Calculated properties

Sc3NiIr2Al3 (space group P-62m, no. 189)
functional: r²SCAN
atomic volume: 16.5 A^3/atom

CaEuPBr (space group R3m, no. 160)
functional: r2SCAN+rVV10
magnitude of the Br quadrupole coupling constant: 14.6 MHz
highest Br NQR frequency: 7.29 MHz

(1 1 2)-oriented Ca3Mg7Pt4 surface (space group C2/m, no. 12)
functional: r²SCAN
work function Φ: 3.52 eV

Y2CuAl3 (space group P63/mmc, no. 194)
functional: r²SCAN
bare conduction-electron plasma energy E_p: 3.88 eV
smallest principal Drude plasma energy ħω_p: 3.80 eV
lowest bulk plasmon energy: 14.48 eV
plasmonic quality factor −ε_1/ε_2 at 633 nm: 0.01
solar absorptance of an opaque sample: 42 %
T_lum (film thickness 10 nm): 23 %

TaPt9Ga2 (space group P4/mmm, no. 123)
functional: r²SCAN
elastic shear modulus: 86.5 GPa
E-modulus: 232 GPa
Poisson's coefficient ν: 0.34
crystallographic density D_x: 18.9 g cm⁻³
bulk modulus (K): 245 GPa
universal anisotropic index: 0.19

CrFePt6 (space group P4/mmm, no. 123)
functional: r²SCAN
bulk modulus B_0: 240 GPa

HoRu2Ge2 (space group I4/mmm, no. 139)
functional: r²SCAN
interband ε_2 at 3 eV: 9.4
interband ε_2 at 5 eV: 8.7

UPd5Ag2 (space group I4/mmm, no. 139)
functional: r²SCAN
crystallographic density D_x: 12.16 g cm⁻³
energy above the convex hull of competing phases: -9 meV/atom
cohesive energy E_c: 4.37 eV per atom
DOS at E_F: 0.35 per eV per atom

In2Al5GaTe4S4 (space group Cm, no. 8), (100)-plane biaxial strain: +3.6%, cell clamped out of plane
functional: r2SCAN+D3(BJ)
computed lowest direct bandgap: 0.585 eV

Li2SnTeO6 (space group Pnn2, no. 34)
functional: r²SCAN
spontaneous electric polarisation (P_s): 49.2 μC/cm²
upper bound on the polarization switching barrier: 103 meV/atom
upper bound on the polar well depth: 103 meV/atom
intrinsic coercive field E_c (upper bound): 46.9 MV/cm
nonpolar reference energy per atom above the polar state: 103 meV/atom

LaCr4Al8 (space group I4/mmm, no. 139)
functional: r²SCAN
remark: metallic, and in good metals electrons carry most of the heat
κ_e at 300 K (Wiedemann–Franz, PBEsol): 8.4 W/m-K
Pugh's ratio B/G: 1.14
speed of longitudinal sound waves: 6.87 km s⁻¹
transverse elastic wave velocity v_t: 4.37 km s⁻¹
average acoustic velocity: 4.81 km s⁻¹
Debye characteristic temperature: 558 K
κ_ph,min: 1.3 W/m-K

CaCO3-IIIb (space group P-1)
functional: r²SCAN
frequency of the strongest IR mode: 1386 1/cm
IR intensity of the most intense mode: 825 km/mol
ΣI_IR: 3787 km/mol
largest ω_LO among the polar modes: 1632 1/cm

Tl4VBr7 (space group C2/m, no. 12)
functional: r2SCAN+U+rVV10
largest spin magnetic moment in an atom-centered sphere: 1.87 μ_B

amorphous C65B26N9 at 2.382 g/cm³
functional: r2SCAN+rVV10
remark: a learned potential made the glass
cell pressure: 3.0 GPa

FePd5Al2 (space group Pbam, no. 55)
functional: r²SCAN
nearest-neighbour Fe–Pd distance: 2.55 angstrom
nearest-neighbour Pd–Al distance: 2.60 angstrom

C2H6MnO6P2 (space group P-1, no. 2)
functional: r2SCAN+rVV10
electron DOS mass m_de: 9.5 m_e
effective density of states for electrons at T = 300 K: 7.3e+20 per cm³
energy of the next same-spin conduction band above the lowest conduction band: 0.01 eV
exchange splitting between the conduction band minima of the two spin channels: 0.10 eV
effective mass (holes): 5.7 m_e
density-of-states mass m_d* for holes: 4.5 m_e